Computed values

We ran DFT (r2SCAN) on In₅NiSr [P4/mmm] and found that its stiffness coefficient c11 is 99.3 GPa, its stiffness coefficient c12 is 32.6 GPa, its stiffness coefficient c13 is 30.5 GPa, its stiffness coefficient c33 is 90.8 GPa, its stiffness coefficient c44 is 20.4 GPa and its stiffness coefficient c66 is 37.0 GPa.
When SnMg₂SiAs₄ [I4̄] is calculated with hybrid DFT (HSE06), the calculated band-gap energy is 1.90 eV.
We ran DFT (r2SCAN) on TiPd2Zn [Pmmn] and found that its DOS(EF) is 0.55 per eV per atom.
When Cs2MoCl4F2 [C2/m] is calculated with r2SCAN+U+rVV10, the E above hull is 14 meV/atom and the calculated density is 3.57 g cm⁻³.
When interstitial Cd in CdSnF6 [R-3] is calculated with DD-RSH-CAM (remark: further charges may be stable), the ε(2+/+) − Ev is 8.77 eV and the Ec − ε(2+/+) is 1.57 eV.
We ran r2SCAN+rVV10 on Ga₂Ba₄O [P2₁/m] and found that its oxygen electric field gradient (Vzz) is -1.22 ×10²¹ V/m², its electric field gradient asymmetry η at the oxygen nucleus is 0.50, its magnitude of the O quadrupole coupling constant is 0.757 MHz and its maximum oxygen nuclear quadrupole resonance (NQR) frequency is 0.217 MHz.
We ran DFT (r2SCAN) on Sn₂MnTi₈ [Immm] and found that its density of states at the Fermi level with spin-orbit coupling is 0.59 per eV per atom.
We ran hybrid DFT (HSE06) on K on Ba's site in Ba4TiN4 [P-1] (site 2i at 0.25 0.73 0.46) and found that its ε(0/−) − Ev is 0.02 eV and its Ec − ε(0/−) is 1.65 eV.
We ran DFT (r2SCAN) on AlPtCoTi [F4̄3m] and found that its DOS(EF) is 0.19 per eV per atom.
When MoTi₂Si₂ [P4/mbm] is calculated with DFT (r2SCAN), the N(E) within ~0.2 eV of EF is 0.382 states/eV per atom.
We ran r2SCAN+rVV10 on Ta₂CTe₂ [P3̄m1] and found that its number of 5d electrons per tantalum atom in filled states is 3.9, its centre of gravity of the occupied Ta 5d states with respect to the Fermi energy is -3.71 eV, its number of 2p electrons per carbon atom in filled states is 3.3, its centre of gravity of the occupied C 2p states with respect to the Fermi energy is -4.91 eV, its number of 5s electrons per tellurium atom in filled states is 1.8 and its centre of gravity of the occupied Te 5s states with respect to the Fermi energy is -11.64 eV.
We ran r2SCAN+rVV10 on Fe₂K₉S₇ [P2₁3] and found that its calculated band-gap energy is 1.38 eV.
When SnBi₂Tl₂S₆ [P3̄1m] is calculated with r2SCAN+rVV10 shifted to the HSE06 gap, the refractive index in the long-wavelength limit is 3.05, the ion-clamped dielectric constant is 9.33, the real part of the complex refractive index at 589 nm is 3.52, the birefringence Δn at long wavelengths is 0.026, the birefringence at 589 nm is 0.212 and the direct absorption edge (α = 1 μm⁻¹) is 1.68 eV.
We ran DFT (r2SCAN) on Pd₃Zr₂Sc [P4/mmm] and found that its Bader partial charge averaged over Sc sites is 1.59 e, its Bader partial charge averaged over Zr sites is 1.49 e and its Bader partial charge averaged over Pd sites is -1.52 e.
We ran DFT (r2SCAN) on KBeF3 [P212121] and found that its mean on-site force constant Φii of K is 41 N/m, its mean on-site force constant Φii of Be is 312 N/m and its mean on-site force constant Φii of F is 147 N/m.
When Ir₆NiCr [P4/mmm] is calculated with DFT (r2SCAN), the interband ε2 at 0.5 eV is 124, the interband ε2 at 0.75 eV is 86, the interband ε2 at 1 eV is 56, the interband ε2 at 1.25 eV is 49, the interband ε2 at 1.5 eV is 46 and the interband ε2 at 2 eV is 38.
We ran DFT (r2SCAN) on YPbNaF₆ [P4₂nm] and found that its E above hull is 98 meV/atom, its energy of cohesion is 4.90 eV per atom, its calculated density is 4.65 g cm⁻³ and its formation energy with SOC is -3.386 eV per atom.
When Zn₂CdSTe₂ [I4̄m2] ([001] axis strained uniaxially by -3%) is calculated with vdW-DF-C09, the wavenumber of the lowest-lying optical phonon at the Brillouin zone centre (negative if imaginary) is 30.22 cm^-1.
We ran DFT (r2SCAN) on Au₂Ag₂Pd₅ [P1̄] and found that its CIE L* is 81, its a* value is 0.00, its b* coordinate in CIELAB colour space is 5 and its chroma (C*ab) is 5.
We ran DFT (r2SCAN) on BiAuAg₄ [Pmma] and found that its heat of formation is 0.06 eV per atom.
When Yb₂Na₂B₂TeO₁₀ [P2₁/c] is calculated with DFT (r2SCAN), the shortest B–O bond length is 1.34 angstrom, the shortest Te–O bond length is 1.90 angstrom, the shortest Yb–O bond length is 2.17 angstrom and the shortest Na–O bond length is 2.31 angstrom.
When Nb₃LaO₈ [Amm2] is calculated with DFT (r2SCAN), the calculated band-gap energy is 0.00 eV.
We ran r2SCAN+rVV10 on Bi₈AuPt₃ [R3̄] and found that its interband ε2 at 0.5 eV is 57, its interband ε2 at 0.75 eV is 45, its interband ε2 at 1 eV is 52, its interband ε2 at 1.25 eV is 48, its interband ε2 at 1.5 eV is 40 and its interband ε2 at 2 eV is 33.
We ran DFT (r2SCAN) on Y2AgZnAs2O2 [P-4m2] and found that its mean on-site force constant Φii of Y is 177 N/m, its mean on-site force constant Φii of Ag is 81 N/m, its mean on-site force constant Φii of Zn is 67 N/m, its mean on-site force constant Φii of As is 98 N/m and its mean on-site force constant Φii of O is 176 N/m.
When VTa₂Ca₂O₈ [C2/c] is calculated with r2SCAN+U, the K/G is 2.57, the speed of sound (longitudinal) is 5.52 km/s, the transverse speed of sound is 2.79 km/s, the average elastic wave velocity vm is 3.13 km/s, the Debye temperature is 404 K and the amorphous limit of the lattice thermal conductivity is 1.2 W/m·K.
We ran DFT (r2SCAN) on beta-SrGeP₂O₈ and found that its heat of formation is -2.55 eV per atom.
We ran DFT (r2SCAN) on LuPu2O4 [Fd-3m] and found that its magnetic moment on the oxygen atom is -0.04 μB.
We ran r2SCAN+rVV10 on CoAsS₄ [C2/m] and found that its me* is 2.12 mₑ.
We ran DFT (r2SCAN) on ScNi2Ge3 [I4/mmm] and found that its heat of formation is -0.49 eV per atom.
We ran hybrid DFT (HSE06) on a tungsten vacancy (VW) in MoWSe₄ [Cmm2] (remark: further charges may be stable) and found that its ε(0/−) − Ev is 0.50 eV, its Ec − ε(0/−) is 1.00 eV, its ε(−/2−) − Ev is 0.97 eV, its Ec − ε(−/2−) is 0.53 eV, its ε(2−/3−) − Ev is 1.26 eV and its Ec − ε(2−/3−) is 0.23 eV.
We ran SevenNet-0 (machine-learned potential) on Cu₂Ba₂SO₃ [Fmmm] and found that its bulk elastic modulus is 80 GPa.
We ran HSE06, as a correction to r2SCAN on the (0001) facet of In₆TeO₁₂ [R3̄] and found that its surface HSE06-calculated ionization energy (IE) is 8.09 eV and its surface EA (HSE06) is 5.22 eV.